Task: estimate the PBE+U result for 2H-barium manganite [P63/mmc, #194].
Answer: cell volume V (Z = 2) 141.5 Å³

Q: What does r²SCAN+rVV10 give for tetragonal Mn2AuGe [P4/mmm, #123]?
A: The volume of the conventional unit cell is 63.39 Å³ and the number of atoms in the cell is 4.

Task: estimate the rev-vdW-DF2 result for triclinic SCl8 [P1, #1].
Answer: unit cell volume (Z = 1) 252.1 Å³

Q: What does r²SCAN give for monoclinic Pt2SnO6 [Pm, #6]?
A: The cell volume (18 atoms) is 224.3 Å³ and the volume per atom is 12.46 Å³.

Task: estimate the SevenNet-l3i5 (machine-learned potential) result for trigonal RbAgSiCl6 [P312, #149].
Answer: unit cell volume 273.1 Å³ and number of atoms in the cell 9

Task: estimate the PBEsol0 result for rhombohedral Pb2Sn2SeTe3 [R3m, #160].
Answer: conventional cell volume (hexagonal axes) 742.6 Å³ and number of formula units Z 3

Q: What does GGA-PBEsol give for monoclinic CoPt2Al4 [C2/m, #12]?
A: The volume of the unit cell is 204.4 Å³, the number of formula units Z is 2 and the volume per atom is 14.60 Å³.

Q: What does GGA-PBE give for triclinic La2Lu2Hf3O12 [P-1, #2]?
A: The unit cell volume (19 atoms) is 266.2 Å³.